r2SCAN run on Ca₂Au₃Ga (space group Fmmm, no. 69) finished: N(E_F) = 0.46 per eV per atom
r2SCAN run on MgCdZn₄Te₆ (space group P3m1, no. 156) finished: formation energy per atom = -0.63 eV/atom
HSE06 run on Rb₂ThF₆ (space group P-62m, no. 189), Pr substitutional on Th (Pr_Th) (remark: further charges may be stable; 4f levels left out) finished: ε(0/1−) − E_v = 1.43 eV, E_c − ε(0/1−) = 7.29 eV
r2SCAN run on pyrite-type FeSe₂, 57Fe Mössbauer spectrum finished: Fe isomer shift δ (vs. α-Fe) = 0.43 mm/s, Fe Mössbauer ΔE_Q = -0.69 mm/s, electric field gradient V_zz at Fe = -4.12 ×10²¹ V/m², Fe quadrupolar asymmetry parameter η_Q = 0.00
r²SCAN with HSE06 band edges run on SrCa₅O₆ (space group C2/m, no. 12), Li substitutional on Sr (Li_Sr) finished: ε(0/1−) − E_v = 0.92 eV, E_c − ε(0/1−) = 4.28 eV
r2SCAN run on CaMg2CrN4 (space group Pmn21) (remark: signs depend on the cell's orientation) finished: r33 = 1.83 pm/V, r13 = -1.12 pm/V, r51 = -0.77 pm/V, r23 = -0.11 pm/V, r42 = 0.02 pm/V
r2SCAN run on Ba2InNbO6 (space group Fm-3m) finished: phonon cutoff frequency = 797 cm^-1, centroid of the phonon DOS = 289 cm^-1, Debye temperature from the mean phonon frequency = 555 K, width of the largest phonon bandgap = 116 cm^-1, zero-point vibrational energy (ZPVE) = 53.8 meV per atom, specific heat at constant volume at 298 K = 0.356 J/(g K)
rVV10 run on C22H19NOSe (space group P1), at 1 GPa (remark: without LO-TO splitting) finished: highest phonon wavenumber at q = 0 (without LO–TO splitting) = 3133 cm^-1
r2SCAN run on Ir₇Zn₄As₆ (space group Im-3m, no. 229) finished: formation energy per atom = -0.16 eV/atom
r²SCAN+rVV10 run on InSe₃ (space group P1, no. 1) finished: electron effective mass at 5° from the normal to the ab plane = 0.20 mₑ, electron m* at 25° relative to [1−10] = 0.43 mₑ, electron m* at 7° relative to [110] = 0.62 mₑ
r2SCAN run on Ta₃ZnN (space group Cmcm, no. 63) finished: 44 component of the elastic stiffness tensor in Voigt notation = 118 GPa, 55 component of the elastic stiffness tensor in Voigt notation = 122 GPa, 66 component of the elastic stiffness tensor in Voigt notation = 176 GPa
HSE06 run on La₂CuPdO₆ (space group P2₁/c, no. 14) finished: computed band gap E_g = 1.01 eV
r2SCAN run on Ca₂Rh₃PdGe₄ (space group P-4m2, no. 115) finished: Fermi-level DOS projected onto Ca 3d orbitals (per eV per Ca atom) = 0.44, Fermi-level DOS projected onto Rh 4d orbitals (per eV per Rh atom) = 0.70, Fermi-level DOS projected onto Pd 4d orbitals (per eV per Pd atom) = 0.41, Fermi-level DOS projected onto Ge 4s orbitals (per eV per Ge atom) = 0.056, Fermi-level DOS projected onto Ge 4p orbitals (per eV per Ge atom) = 0.55
r²SCAN+rVV10 run on K₃NdAs₂S₈ (space group C2/c, no. 15) finished: m*_DOS (electrons) = 0.89 mₑ, effective density of states in the conduction band at room temperature = 2.1e+19 cm^-3, energy distance from the lowest conduction band to the next = 0.37 eV, effective hole mass = 1.4 mₑ, m*_DOS,h = 1.5 mₑ, N_V (300 K) = 4.7e+19 cm^-3
r2SCAN run on TiRuO₄ (space group Cmmm, no. 65) finished: electric field gradient V_zz at Ti = 3.28 ×10²¹ V/m², Ti quadrupolar asymmetry parameter η_Q = 0.39, unsigned quadrupole coupling constant (QCC) of Ti = 19.6 MHz, Ti NQR frequency ν_NQR (highest line) = 4.14 MHz, electric field gradient V_zz at Ru = 20.2 ×10²¹ V/m², Ru quadrupolar asymmetry parameter η_Q = 0.06
LAK run on Mg2Sn2STe3 (space group P4mm) finished: formation energy per atom = -0.51 eV/atom
r2SCAN run on Ca₂In₂O₅ (space group Pnma, no. 62) finished: 11 component of the elastic stiffness tensor in Voigt notation = 214 GPa, 12 component of the elastic stiffness tensor in Voigt notation = 84.3 GPa, 13 component of the elastic stiffness tensor in Voigt notation = 86.6 GPa, 22 component of the elastic stiffness tensor in Voigt notation = 153 GPa, 23 component of the elastic stiffness tensor in Voigt notation = 62.5 GPa, 33 component of the elastic stiffness tensor in Voigt notation = 163 GPa
r²SCAN+U run on NaTl₂PuI₆ (space group R3, no. 146) finished: electron occupation of the 5p subshell per iodine atom = 5.3, occupied I 5p band centre relative to the VBM = -1.34 eV
r²SCAN with HSE06 band edges run on MgMoO₄·H₂O (space group P-1, no. 2), N substitutional on O (N_O), Wyckoff 2i, x = 0.41, y = 0.03, z = 0.22, growth conditions giving the defect its lowest formation energy finished: formation energy in the 0 charge state with the Fermi level at the valence band maximum = 4.04 eV, formation energy in the -1 charge state with the Fermi level at the valence band maximum = 6.35 eV
r2SCAN run on V₂W₂Mo₅ (space group P-1, no. 2) finished: 44 component of the elastic stiffness tensor in Voigt notation = 118 GPa, 55 component of the elastic stiffness tensor in Voigt notation = 136 GPa, 66 component of the elastic stiffness tensor in Voigt notation = 137 GPa, 14 component of the elastic stiffness tensor in Voigt notation = -1.0 GPa, 15 component of the elastic stiffness tensor in Voigt notation = 0.2 GPa, 16 component of the elastic stiffness tensor in Voigt notation = -0.1 GPa
HSE06 run on CuNi2(PO4)2 (space group P-1) finished: high-frequency relative permittivity = 3.21, index of refraction (n) = 1.79, optical anisotropy Δn = 0.099, sub-bandgap reflectance = 0.080, electronic polarizability = 14.4 Å³ per formula unit
HSE06 run on AgCuSb2Se4 (space group C2) finished: computed band gap E_g = 0.31 eV
r²SCAN+rVV10 with HSE06 band edges run on Ba₃GeO(010) [Pnma] on a calcium cyanamide (01-12) [R-3m] substrate finished: VBM of Ba₃GeO relative to CaCN₂ = 3.32 eV, CBM of Ba₃GeO relative to CaCN₂ = -0.953 eV
r2SCAN run on CaZn₂Ge₂ (space group C2/m, no. 12) finished: average Bader volume per Ca atom = 14.5 Å³, average Bader volume per Zn atom = 16.2 Å³, average Bader volume per Ge atom = 24.4 Å³